Simulation summary

According to r2SCAN shifted to the HSE06 gap, LiCuU2O2Se2 [P-4m2, #115] has a computed excess of the optical onset over the energy gap of 0.11 eV, a photon energy at which the direct absorption coefficient reaches 10 μm⁻¹ of 1.62 eV, a coefficient of direct absorption for 589 nm light of 30 per μm and an ideal solar cell efficiency for a 0.5 μm thick absorber with direct absorption only of 29.6 %.

According to r2SCAN shifted to the HSE06 gap, SrYON [Pbcm] has a computed excess of the optical onset over the energy gap of 0.20 eV, a photon energy at which the direct absorption coefficient reaches 10 μm⁻¹ of 3.41 eV, a coefficient of direct absorption for 589 nm light of 0.00 per μm and an ideal solar cell efficiency for a 0.5 μm thick absorber with direct absorption only of 12.1 %.

At the r2SCAN+rVV10 shifted to the HSE06 gap level, BaCeCuTeS2 [Cmcm, #63] shows a computed excess of the optical onset over the energy gap of 1.16 eV, a photon energy at which the direct absorption coefficient reaches 10 μm⁻¹ of 3.69 eV, a coefficient of direct absorption for 589 nm light of 0.24 per μm and an ideal solar cell efficiency for a 0.5 μm thick absorber with direct absorption only of 8.5 %.

According to r2SCAN shifted to the HSE06 gap, Th2N2Se [P63/mmc] has a computed excess of the optical onset over the energy gap of 0.60 eV, a photon energy at which the direct absorption coefficient reaches 10 μm⁻¹ of 4.01 eV, a coefficient of direct absorption for 589 nm light of 0.00 per μm and an ideal solar cell efficiency for a 0.5 μm thick absorber with direct absorption only of 6.6 %.